When monoclinic TiW2NiSi4 in Pm, no. 6 is calculated with PBEsol+DMFT, the electronic specific heat coefficient Cel/T is 15.160 mJ/(mol K²).
When rhombohedral YHf2Ni9 in R-3m, no. 166 is calculated with DFT-r2SCAN, the convex hull distance ΔE_hull is 40 meV per atom, the cohesive energy is 5.30 eV per atom, the DOS at the Fermi level is 0.77 per eV per atom, the bare electronic specific heat coefficient γ is 21.7 mJ/(mol K²), the crystallographic density Dx is 10.19 g/cc and the E_form (SOC) is -0.412 eV per atom.
We ran r2SCAN+rVV10 on triclinic As2Te2S in P-1, no. 2 and found that its Cv (T = 50 K) is 55.0 J/(mol K), its Cv (T = 100 K) is 88.0 J/(mol K), its Cv (T = 200 K) is 111.5 J/(mol K), its Cv (T = 298 K) is 118.0 J/(mol K), its Cv (T = 600 K) is 123.0 J/(mol K) and its Cv (T = 1000 K) is 124.0 J/(mol K).
We ran DFT-r2SCAN on orthorhombic RbBi(SCN)4 in P2_12_12, no. 18 and found that its Cv (T = 50 K) is 102 J/(mol K), its Cv (T = 100 K) is 165 J/(mol K), its Cv (T = 200 K) is 225 J/(mol K), its Cv (T = 298 K) is 259 J/(mol K), its Cv (T = 600 K) is 302 J/(mol K) and its Cv (T = 1000 K) is 326 J/(mol K).
When orthorhombic Ba2Mn2O5 in Pbam, no. 55 is calculated with r2SCAN+U, the Cv (T = 50 K) is 30.6 J/(mol K), the Cv (T = 100 K) is 85.5 J/(mol K), the Cv (T = 200 K) is 155.7 J/(mol K), the Cv (T = 298 K) is 186.3 J/(mol K), the Cv (T = 600 K) is 213.3 J/(mol K) and the Cv (T = 1000 K) is 220.5 J/(mol K).
We ran DFT-r2SCAN on orthorhombic VMoRh2 in Cmmm, no. 65 and found that its convex hull distance ΔE_hull is 43 meV per atom, its cohesive energy is 5.58 eV per atom, its DOS at the Fermi level is 0.80 per eV per atom, its bare electronic specific heat coefficient γ is 7.56 mJ/(mol K²) and its crystallographic density Dx is 10.47 g/cc.
We ran DFT-r2SCAN on orthorhombic La5Ni in Cmcm, no. 63 and found that its convex hull distance ΔE_hull is 69 meV per atom, its cohesive energy is 4.09 eV per atom, its DOS at the Fermi level is 0.93 per eV per atom, its bare electronic specific heat coefficient γ is 13.14 mJ/(mol K²) and its crystallographic density Dx is 6.37 g/cc.
We ran PBEsol+DMFT on monoclinic VW3N5 in Cm, no. 8 and found that its electronic specific heat coefficient Cel/T is 14.130 mJ/(mol K²).
We ran DFT-r2SCAN on amorphous Co0.75Hf0.19Ga0.06 (remark: a learned potential made the glass) and found that its S_vib at T = 300 K is 3.93 k_B per atom and its zero-point energy per atom is 32.5 meV per atom.
We ran r2SCAN+rVV10 on La4SiPTe2 in P2/m and found that its convex hull distance ΔE_hull is 1 meV per atom, its cohesive energy is 5.44 eV per atom, its DOS at the Fermi level is 0.32 per eV per atom, its bare electronic specific heat coefficient γ is 6.00 mJ/(mol K²), its crystallographic density Dx is 5.74 g/cc and its E_form (SOC) is -1.648 eV per atom.
We ran harmonic phonons (r2SCAN+U, with PBEsol+U's Born charges) on mcbirneyite (copper(II) orthovanadate) (Cu3V2O8) and found that its high-to-low edge ratio of the lowest vibrational band gap in r2SCAN with a Hubbard U correction (1 if no gap exists) is 1.07, its r2SCAN+U ZPE is 70.9 meV per atom, its r2SCAN+U vibrational entropy S_vib at 298 K is 263 J/(mol K) and its CV at 298 K (harmonic, r²SCAN+U) is 240 J/(mol K).
We ran r2SCAN+rVV10 on tetragonal BaLa2S4 in I-42d, no. 122 and found that its Cv (T = 50 K) is 51.8 J/(mol K), its Cv (T = 100 K) is 111.3 J/(mol K), its Cv (T = 200 K) is 153.3 J/(mol K), its Cv (T = 298 K) is 164.5 J/(mol K), its Cv (T = 600 K) is 172.2 J/(mol K) and its Cv (T = 1000 K) is 173.6 J/(mol K).
When Zr3Au2Al in Fd-3m is calculated with DFT-r2SCAN, the convex hull distance ΔE_hull is 70 meV per atom, the cohesive energy is 5.11 eV per atom, the DOS at the Fermi level is 0.69 per eV per atom, the bare electronic specific heat coefficient γ is 9.84 mJ/(mol K²), the crystallographic density Dx is 9.77 g/cc and the E_form (SOC) is -0.555 eV per atom.
When triclinic CuGaI3Br in P1, no. 1 is calculated with r2SCAN+rVV10, the Cv (T = 50 K) is 81.6 J/(mol K), the Cv (T = 100 K) is 119.4 J/(mol K), the Cv (T = 200 K) is 140.4 J/(mol K), the Cv (T = 298 K) is 145.2 J/(mol K), the Cv (T = 600 K) is 148.8 J/(mol K) and the Cv (T = 1000 K) is 149.4 J/(mol K).
When CoGa3 (P42/mnm) is measured, the Sommerfeld coefficient is 2.5 mJ/(mol K²) (tetragonal). We ran DFT-r2SCAN on tetragonal CoGa3 in P4_2/mnm, no. 136 and found that its SC gap is 0.047 meV, its superconducting London penetration depth is 94 nm, its SC coherence length (ξ) is 1400 nm, its electronic specific heat coefficient γ including electron-phonon enhancement is 2.6 mJ/(K² mol of formula units), its spin-summed density of states at the Fermi energy is 0.19 per eV per atom and its plasma frequency is 2.5 eV.
When orthorhombic Sn2SbSe3 in Immm, no. 71 is calculated with r2SCAN+rVV10, the convex hull distance ΔE_hull is 133 meV per atom, the cohesive energy is 3.24 eV per atom, the DOS at the Fermi level is 0.32 per eV per atom, the bare electronic specific heat coefficient γ is 4.44 mJ/(mol K²), the crystallographic density Dx is 6.21 g/cc and the E_form (SOC) is -0.262 eV per atom.